DFT results

When B1 hafnium(IV) carbide (-1% biaxial strain in the (001) plane) is calculated with PBEsol, the electron-phonon resistivity at 300 K is 12.8 μΩ-cm. In the lab, unstrained HfC (Fm-3m) shows a resistivity of 37 μΩ cm (298 K).
When zinc metasilicate (Imm2) (-1.2% biaxial strain in the (100) plane) is calculated with PBEsol, the calculated Eg (direct) is 2.771 eV.
When GdPb4Te5 (C2/m) is calculated with r2SCAN+rVV10, the heat of formation is -0.67 eV per atom.
We ran PBEsol on ordered GaP0.5As0.5 (P-4m2) and found that its Debye characteristic temperature from elastic data is 377.7 K.
We ran r2SCAN+U on Fe2BaO6 (P-31m) and found that its net magnetization is 0.00 μB per atom.
We ran HSE06@PBE on lithium fluoride (Fm-3m) (+3% uniaxial strain along [001], other dimensions held) and found that its calculated Eg (direct) is 11.10 eV. Experiment gives unstrained LiF (Fm-3m) a band gap of 14.2 eV.
We ran PBE on hollandite Ti4KO8 and found that its net magnetization is 0.08 μB per atom.
We ran LDA on B1 calcium monosulfide (+1.5% biaxial strain in the (001) plane) and found that its calculated band gap Eg is 2.02 eV. In experiments on unstrained CaS (Fm-3m), the band gap is 4.41 eV.